{"compound": "triclinic NaBeCl3", "space_group": "P-1", "method": "r2SCAN+rVV10", "energy above hull [meV/atom]": 26, "cohesive energy [eV/atom]": 3.66, "density [g/cm³]": 2.01}
{"compound": "trigonal Ni2PdF6", "space_group": "P-31m", "method": "r2SCAN+U", "energy above hull [meV/atom]": 14, "density [g/cm³]": 5.21}
{"compound": "tetragonal Nb2Ir2InSb", "space_group": "I-42d", "method": "r2SCAN", "energy above hull [meV/atom]": 0.0, "cohesive energy [eV/atom]": 5.94, "density [g/cm³]": 11.23, "formation energy with spin-orbit coupling [eV/atom]": -0.593}
{"compound": "trigonal GeAs4Se7", "space_group": "P-3m1", "method": "r2SCAN+rVV10", "energy above hull [meV/atom]": 59, "cohesive energy [eV/atom]": 3.05, "density [g/cm³]": 5.60}
{"compound": "Tl2NiTiO6", "space_group": "C2/m", "method": "r2SCAN+U", "energy above hull [meV/atom]": 64, "density [g/cm³]": 8.78, "formation energy with spin-orbit coupling [eV/atom]": -1.598}
{"compound": "tetragonal iron oxyfluoride", "space_group": "P41212", "method": "r2SCAN+U", "energy above hull [meV/atom]": 26, "density [g/cm³]": 4.51, "experiment": "FeOF (rutile, P42/mnm): density 4.55 g/cm³ (single crystal, X-ray density, X-ray cell)"}
{"compound": "monoclinic Ca2HgCl6", "space_group": "C2/m", "method": "r2SCAN+rVV10", "energy above hull [meV/atom]": 41, "cohesive energy [eV/atom]": 3.56, "density [g/cm³]": 3.39, "formation energy with spin-orbit coupling [eV/atom]": -2.108}
{"compound": "monoclinic C6H14CuN2O5", "space_group": "C2/c", "method": "r2SCAN+rVV10", "energy above hull [meV/atom]": 103, "cohesive energy [eV/atom]": 4.37, "density [g/cm³]": 1.87}
{"compound": "monoclinic Tl5IF4", "space_group": "C2/m", "method": "r2SCAN+rVV10", "energy above hull [meV/atom]": 66, "cohesive energy [eV/atom]": 3.27, "density [g/cm³]": 8.42, "formation energy with spin-orbit coupling [eV/atom]": -1.503}
{"compound": "monoclinic Tl3Tb2ErSe6", "space_group": "C2/m", "method": "r2SCAN+rVV10", "remark": "4f levels left out", "energy above hull [meV/atom]": 0.0, "density [g/cm³]": 7.66, "formation energy with spin-orbit coupling [eV/atom]": -1.572}
{"compound": "trigonal NiSnBr6", "space_group": "P-31c", "method": "r2SCAN+U+rVV10", "energy above hull [meV/atom]": 0.0, "density [g/cm³]": 4.81, "formation energy with spin-orbit coupling [eV/atom]": -0.718}
{"compound": "rhombohedral SrPtF6", "space_group": "R-3", "method": "r2SCAN", "energy above hull [meV/atom]": 36, "cohesive energy [eV/atom]": 4.19, "density [g/cm³]": 5.24, "formation energy with spin-orbit coupling [eV/atom]": -2.616}